LDA run on Pt3TeS4Se, ultrathin sheet (remark: doubtful) finished: ionization energy = 5.72 eV
r2SCAN run on CsCl-type LaTl in Pm-3m finished: mean Bader charge (La) = 1.25 e, mean Bader charge (Tl) = -1.25 e
r²SCAN+U run on CuPdTeO6 in No. 15 finished: sizes of spin moments (with spin-orbit coupling, Cu) = 0.76 μB
r²SCAN+U run on lithium manganese vanadium fluoride LiMnVF6 in No. 102, temperature: 300 K finished: cubic forces at classical thermal displacements percent of harmonic = 21, four phonon percent of heat carrying phonons scattering = 11, tunnelling percent of conductivity = 27
r²SCAN with HSE06 band edges run on orthorhombic BeSiN2 in Pna21, interstitial Si (remark: further charges may be stable) finished: transition level above valence band (-1/-2) = 5.71 eV, transition level below conduction band (-1/-2) = 0.80 eV
a fit to the RPA's screening (on r²SCAN's bands) run on lithium bismuth sulfide LiBiS2 in No. 166 finished: inverse range of the screening = 1.22 Å⁻¹
r2SCAN run on trivanadium tetrasulfide in No. 12 (remark: without LO-TO splitting) finished: highest zone-center phonon = 386 cm⁻¹
r2SCAN run on Hg2Ru2O7 in Fd-3m, interstitial He finished: binding energy of one added He atom = -1.09 eV, volume that one added He atom takes up = 2.9 Å³, change of the cell's net moment with one He atom added = 0.00 μB
r2SCAN run on Cu2AuZn3 intermetallic in No. 65 finished: field gradient Vzz (Cu) = 1.58 ×10²¹ V/m², field gradient's asymmetry (Cu) = 0.06, quadrupole coupling size (Cu) = 8.41 MHz, highest NQR line (Cu) = 4.21 MHz
r²SCAN+rVV10 run on gold gallium selenide AuGaSe2 in No. 84 finished: energy above hull = 81 meV/atom, cohesive energy = 3.44 eV/atom, density = 6.19 g/cm³, formation energy with spin-orbit coupling = -0.359 eV/atom
r²SCAN+rVV10 run on amorphous AlTiScOx (Al:Ti:Sc = 56:29:15) (remark: a learned potential made the glass) finished: Cahill-Pohl minimum thermal conductivity at 300 K = 1.3 W/(m K), Cahill-Pohl minimum thermal conductivity at high temperature = 1.7 W/(m K), longitudinal speed of sound = 7.33 km/s, transverse speed of sound = 3.94 km/s
r2SCAN run on Cu3Zn7 intermetallic in No. 12 finished: states at the Fermi level per eV per atom of its element (Cu 3d) = 0.051, states at the Fermi level per eV per atom of its element (Zn 3d) = 0.005
r2SCAN run on Ti3Fe2Be in P4/mmm finished: nearest neighbours (Ti–Fe) = 2.53 Å, nearest neighbours (Ti–Be) = 2.54 Å
HSE06 run on Si2(CN2)N2 in No. 41, tantalum incorporated on the carbon sublattice (Ta_C) finished: zero phonon line (hole capture at charge 0) = 3.23 eV, relaxation energy (hole capture at charge 0) = 1.92 eV, mean phonon energy (hole capture at charge 0) = 90 meV, lower bound on the Huang Rhys factor (hole capture at charge 0) = 21.3, classical barrier to nonradiative capture (hole capture at charge 0) = 0.23 eV, emission peak if radiative (hole capture at charge 0) = 1.31 eV
PBEsol run on MgZrIrCo intermetallic in No. 131 (remark: doubtful) finished: energy relative to the F-43m order = 21.05 meV/atom
r²SCAN with HSE06 band edges run on Na2PtSe2 in Cmc21, interstitial Se, in the growth that favours it most (remark: further charges may be stable) finished: formation energy with Fermi level in mid gap = 1.17 eV
PBEsol run on ordered Ta0.5Nb0.5C in No. 187 finished: volume = 12.9 Å³ per atom
r2SCAN run on ScZrPdCu intermetallic in No. 216 finished: nearest neighbours (Sc–Cu) = 2.85 Å, nearest neighbours (Sc–Pd) = 2.85 Å, nearest neighbours (Zr–Pd) = 2.85 Å
r²SCAN+U run on cobalt platinum fluoride CoPtF6 in No. 163 finished: rms displacement at 298 K (Co, c) = 0.086 Å, rms displacement at 298 K (Co, perpendicular to c) = 0.084 Å, rms displacement at 298 K (Pt, c) = 0.072 Å, rms displacement at 298 K (Pt, perpendicular to c) = 0.074 Å, rms displacement at 298 K (F, c) = 0.112 Å, rms displacement at 298 K (F, perpendicular to c) = 0.104 Å
r2SCAN run on Y5CSe4 in I4/m finished: states at the Fermi level per eV per atom of its element (Y 4d) = 0.75, states at the Fermi level per eV per atom of its element (C 2p) = 0.071, states at the Fermi level per eV per atom of its element (Se 4p) = 0.068
r²SCAN+rVV10 run on C12H8Cl3NO2S in No. 2 finished: energy above hull = 293 meV/atom, cohesive energy = 4.93 eV/atom, density = 1.75 g/cm³
r2SCAN run on Y3Rh4B4C3 in No. 139 finished: electrons per atom (filled shells, Y 4d) = 1.7, band centre from the Fermi level (filled shells, Y 4d) = -2.91 eV, electrons per atom (filled shells, Rh 4d) = 8.2, band centre from the Fermi level (filled shells, Rh 4d) = -2.66 eV, electrons per atom (filled shells, B 2p) = 2.4, band centre from the Fermi level (filled shells, B 2p) = -4.48 eV
r²SCAN+rVV10 shifted to the HSE06 gap run on cesium cerium yttrium sulfide Cs3Ce2YS6 in No. 12 finished: refractive index at 589 nm (perpendicular to the ab plane) = 2.02, refractive index at 589 nm (along a) = 2.09, refractive index at 589 nm (along b) = 2.09
HSE06 run on amorphous AlO (atomic ratio Al:O = 40:60), palladium incorporated on the aluminum site (Pd_Al), site average (remark: this method missed its lab check; a learned potential made the glass) finished: vertical level above valence band (charge -1 to 0) = 0.48 eV, vertical level below conduction band (charge -1 to 0) = 4.99 eV, vertical level above valence band (charge -2 to -1) = 2.00 eV, vertical level below conduction band (charge -2 to -1) = 3.46 eV, vertical level above valence band (charge -3 to -2) = 3.01 eV, vertical level below conduction band (charge -3 to -2) = 2.45 eV
r²SCAN+rVV10 run on KNaGe2Br6 in No. 15 finished: energy above hull = 48 meV/atom, cohesive energy = 2.97 eV/atom, density = 3.72 g/cm³
r²SCAN+rVV10 run on potassium gallium antimonide KGaSb in No. 59 finished: states at the Fermi level per eV per atom of its element (Ga 4s) = 0.15, states at the Fermi level per eV per atom of its element (Ga 4p) = 0.19, states at the Fermi level per eV per atom of its element (Sb 5s) = 0.027, states at the Fermi level per eV per atom of its element (Sb 5p) = 0.15
r2SCAN run on Mg3Pd2Ga4 in C2/m finished: elastic constant (C44) = 53.4 GPa, elastic constant (C55) = 51.5 GPa, elastic constant (C66) = 29.3 GPa, elastic constant (C15) = 12.6 GPa, elastic constant (C25) = 9.7 GPa, elastic constant (C35) = -15.6 GPa
HSE06 with spin–orbit coupling run on ZnBeS2 in Pna21, electrons finished: Seebeck coefficient at 300 K (doping 1e+18 per cm³) = -557 μV/K, Seebeck coefficient at 300 K (doping 1e+19 per cm³) = -363 μV/K, Seebeck coefficient at 300 K (doping 1e+20 per cm³) = -190 μV/K, Seebeck coefficient at 300 K (doping 1e+21 per cm³) = -70 μV/K
r2SCAN run on strontium thorium vanadium oxide SrThV2O8 in No. 119 finished: elastic constant (C11) = 209 GPa, elastic constant (C12) = 39.1 GPa, elastic constant (C13) = 72.8 GPa, elastic constant (C33) = 314 GPa, elastic constant (C44) = 36.7 GPa, elastic constant (C66) = 7.7 GPa
r2SCAN run on FePt5Ga2 intermetallic in No. 65 finished: states at the Fermi level = 0.27 per eV per atom
PBEsol run on aluminium tetraoxycarbide in No. 36, +2.25% strain along [001], no Poisson relaxation finished: lowest optical phonon at the zone centre (negative if imaginary) = 152.6 cm⁻¹
HSE06 run on CsYSiO4 in P21/m finished: theoretical least direct gap = 6.22 eV, theoretical band gap with spin-orbit coupling = 6.22 eV